Calculated properties

DFT (PBEsol) predicts that NbNi$_{3}$ [Fmmm, #69] has a unit cell volume of 190.6 Å³ and a number of formula units Z of 4.

rVV10 predicts that Br$_{2}$S$_{2}$Zr [C2/m, #12] has a volume of the unit cell of 532.5 Å³, a number of formula units Z of 4 and a volume per atom of 26.63 Å³.

DFT (PBEsol) predicts that Li$_{2}$PdSb [F-43m, #216] has a volume of the conventional unit cell (16 atoms) of 249.4 Å³.

hybrid DFT (HSE06) gives Al$_{4}$La$_{2}$O$_{15}$Sr$_{6}$ [Cc, #9] a volume of the conventional unit cell (108 atoms) of 1526 Å³ and a volume per atom of 14.13 Å³.

DFT (r2SCAN) predicts that AsBaNSn$_{2}$ [P-1, #2] has a cell volume of 2004 Å³ and a number of atoms in the cell of 60.

DFT (r2SCAN) predicts that Ca$_{2}$Ga$_{4}$SiZn$_{3}$ [P-4m2, #115] has a volume of the unit cell of 186.1 Å³, a number of formula units Z of 1 and a volume per atom of 18.61 Å³.

PET-MAD-S 1.6 (machine-learned potential) predicts that CdGaHgLiTe$_{4}$ [I-4, #82] has a unit cell volume (16 atoms) of 521.4 Å³.

DFT (r2SCAN) predicts that Ag$_{2}$MgS$_{4}$Si [I-4, #82] has a unit cell volume of 346.6 Å³ and a number of formula units Z of 2.

DFT (r2SCAN) predicts that ScRuGa [Imma] has a conventional cell volume (Z = 4) of 196.2 Å³.

DFT (r2SCAN) gives CuGa$_{2}$Ti$_{6}$ [P-62m, #189] a unit-cell volume (9 atoms) of 145.0 Å³.

DFT (PBEsol) predicts that InAlP2 [Pmc21] has a unit cell volume of 181.9 Å³ and a number of formula units Z of 2.

rSCAN gives AlTaTi$_{2}$ [P4/mmm, #123] a unit cell volume of 67.49 Å³, a number of atoms in the cell of 4 and a volume per atom of 16.87 Å³.

PET-OMat-S+D3(BJ) (machine-learned potential) predicts that CdS [R-3m] has a volume of the unit cell (hexagonal axes) of 294.5 Å³, a number of formula units Z of 6 and a volume per atom of 24.54 Å³.

rVV10 predicts that ScB2N3 [Fmm2] has a unit-cell volume of 245.6 Å³ and a number of formula units Z of 4.

PET-MAD-S 1.6 (machine-learned potential) predicts that CaAgPb2 [P4/nmm] has a volume of the conventional unit cell (8 atoms) of 213.7 Å³ and a volume per atom of 26.71 Å³.

r2SCAN+rVV10 predicts that Al$_{2}$BiSe$_{4}$ [P4/nnc, #126] has a cell volume of 755.7 Å³ and a number of formula units Z of 4.